Calculated properties

glassy Se0.85Si0.15 by r2SCAN+rVV10 (remark: a learned potential made the glass) -> vibrational entropy (300 K) 4.86 k_B per atom, zero-point energy (ZPE) 31.3 meV/atom
BiInO6Pt [P4_2nm, tetragonal] by r2SCAN meta-GGA -> energy above the convex hull 79 meV/atom, cohesive energy 4.13 eV atom⁻¹, DOS at the Fermi level 0.04 per eV per atom, band-structure Sommerfeld coefficient γ_band 0.81 mJ/(mol K²), ρ 9.06 g/cm^3, ΔE_f with SOC -1.042 eV atom⁻¹
KN3Si2 [Cmc2_1, orthorhombic] by r2SCAN meta-GGA -> C_v(50 K) 4.8 J/(mol K), C_v(100 K) 25.2 J/(mol K), C_v(200 K) 65.4 J/(mol K), C_v(298 K) 92.4 J/(mol K), C_v(600 K) 129.0 J/(mol K), C_v(1000 K) 141.0 J/(mol K)
Al3Ni2Ru [P4/mmm, tetragonal] by PET-OMAD-S (machine-learned potential) -> entropy at 298.15 K 149.34 J/(mol K)
Au2NiGa [I4/mmm] by PBEsol+DMFT -> electronic heat capacity coefficient 6.140 mJ/(mol K²)
La6Pt3Ge [P21/m] by r2SCAN meta-GGA -> energy above the convex hull 60 meV/atom, cohesive energy 5.42 eV atom⁻¹, DOS at the Fermi level 0.95 per eV per atom, band-structure Sommerfeld coefficient γ_band 22.3 mJ/(mol K²), ρ 8.10 g/cm^3, ΔE_f with SOC -0.951 eV atom⁻¹
AgZn with Pd on 3 of 10 Ag sites and In on 4 of 10 Zn sites by r2SCAN meta-GGA -> relative formation volume -6.24 %, formation enthalpy -0.1852 eV/atom, formation energy relative to competing phases 0.0400 eV/atom
MnPtRu2 [Pmmm, orthorhombic] by PBEsol+DMFT -> electronic heat capacity coefficient 20.828 mJ/(mol K²)